When rhombohedral Tl3PaU3S8 (thallium protactinium uranium sulfide) (No. 166) is calculated with r²SCAN+rVV10, the mean atomic volume is 28.6 Å^3/atom.
When rhombohedral intermetallic La4RhAgAu2 (No. 166) is calculated with DFT (r2SCAN), the maximum ρλ over the transport axes is 15.3 ×10⁻¹⁶ Ω m².
We ran SevenNet-0 (machine-learned potential) on triclinic Ge3OSe5 (No. 1) and found that its polycrystalline shear modulus in the Voigt-Reuss-Hill approximation is 11.77 GPa, its Hill-averaged Young's modulus is 30.54 GPa, its highest Γ-point phonon frequency of the simulation cell is 673.2 cm⁻¹, its energy relative to the composition-weighted average of GeO2 and GeSe2 in their P3121 forms is 53.79 meV/atom, its Voigt-Reuss-Hill Poisson ratio ν_VRH is 0.298 and its longitudinal wave velocity of the polycrystalline aggregate is 3.069 km/s.
When cubic Ru2HfSi (ruthenium hafnium silicide) (No. 225) is calculated with DFT (r2SCAN), the constant-volume specific heat (Cv, 298 K) is 0.224 J g⁻¹ K⁻¹.
When Pm-3m ErMg(100) on Pm-3m LaCd(100), fit 2 is calculated with r²SCAN+rVV10, the W_sep is 2.21 J m-2, the shortest nearest-neighbor distance across the interface is 2.88 Å and the contact potential difference Φ(ErMg) − Φ(LaCd) is -0.839 eV.
When monoclinic LiBaUN3 (lithium barium uranium nitride) (No. 11) is calculated with DFT (r2SCAN), the mean atomic volume is 16.0 Å^3/atom.
We ran r²SCAN+rVV10 on orthorhombic Sr3In2As4 (strontium indium arsenide) (No. 58) and found that its shear modulus is 28.8 GPa, its modulus of elasticity in tension is 71.3 GPa, its Poisson's ratio σ is 0.24, its crystal density is 5.12 g/cm3, its bulk modulus of elasticity is 42.6 GPa and its universal anisotropy index (5G_V/GR + KV/KR − 6) is 0.72.
When B1 zirconium(IV) carbide is calculated with DFT-LDA, the average DOS within approximately ±0.4 eV of the Fermi level is 0.162 states/eV per atom.
When NaBeZnAs2 (C2/m) is calculated with r²SCAN + SOC, the magnitude of the valence-band spin splitting is 0.00 meV, the valence-band spin-splitting constant is 0.00 eV Å, the conduction-electron spin splitting is 0.00 meV and the conduction-band spin-splitting coefficient α is 0.00 eV Å.
We ran r²SCAN+rVV10 on triclinic Hg2SnF6 (mercury tin fluoride) (No. 2) and found that its avg. Bader charge (Hg) is 0.81 e, its avg. Bader charge (Sn) is 2.83 e and its avg. Bader charge (F) is -0.74 e.
We ran hybrid DFT (HSE06) on tetragonal Nd2O5Se2Ti2 (No. 139) (remark: 4f levels left out) and found that its computed direct gap Eg^dir is 1.29 eV and its computed band gap with SOC is 1.11 eV.
We ran r²SCAN+rVV10 on Na2TlYBr6 (R3) and found that its formation energy relative to the convex hull is 33 meV/atom, its atomization energy per atom is 3.53 eV atom⁻¹, its crystal density is 4.21 g/cm3 and its formation energy E_f calculated with spin–orbit coupling (SOC) is -1.727 eV atom⁻¹.
When tetragonal La3Cr2N6 (lanthanum chromium nitride) (No. 139) (double counting: fixed, bands: r2scan, kelvin: 600) is calculated with r²SCAN+DMFT at 600 K with a fixed double counting, the relative DMFT spectral weight of the magnetic ions at the poorer gap edge (taken as 0 for no gap or a gap set by a wide band) is 0.00 %.
When monoclinic Sc2GaAlN4 (scandium gallium aluminum nitride) (No. 10) (under uniaxial strain of +2% in the [100] direction) is calculated with B3PW91, the computed Eg (direct) is 2.688 eV.
When tetragonal Ru2CrGe (ruthenium chromium germanide) (No. 123) is calculated with DFT (r2SCAN), the average interband ε₂ between 800 and 2500 nm is 31.
When orthorhombic Rb2LiAlSb2 (rubidium lithium aluminum antimonide) (No. 72) is calculated with r²SCAN+rVV10, the ΔHf is -0.65 eV atom⁻¹.
When orthorhombic intermetallic Pd5CuAl2 (No. 55) is calculated with DFT (r2SCAN), the nearest-neighbour Pd–Cu distance is 2.52 Å and the nearest-neighbour Pd–Al distance is 2.57 Å.
When tetragonal AgAsGa2Se2 (No. 119) is calculated with DFT (r2SCAN), the net magnetization is 0.00 μB/atom.
We ran r²SCAN+rVV10 on monoclinic CuRhBr6 (copper rhodium bromide) (No. 12) and found that its computed energy band gap is 0.00 eV.
When rhombohedral AsSc2Te (No. 166) is calculated with DFT (r2SCAN), the electron-phonon resistivity at 300 K is 24.0 micro-ohm cm.
When Se-site N in monoclinic Cu3In2GaSe6 (copper indium gallium selenide) (No. 5) (crystallographic site 4c, frac. coords. [0.23, 0.13, -0.0]) is calculated with r²SCAN with HSE06 band edges, the transition level ε(−/0) measured from the VBM is 0.04 eV and the transition level ε(−/0) measured down from the CBM is 0.91 eV.
When trigonal Be2HgSSe2 (No. 156) is calculated with MS-B86bl, the electron effective mass is 0.16 m_e.
When InGa5TeSe5 (Cm) is calculated with PET-OMat-S+D3(BJ) (machine-learned potential), the lowest optical-branch frequency at the BZ center (negative for an imaginary mode) is 44.40 cm⁻¹.
We ran DFT (r2SCAN) on a-FeZrSi (atomic ratio Fe:Zr:Si = 77:11:12) (remark: a learned potential made the glass) and found that its volumetric mass density is 7.13 g/cm3.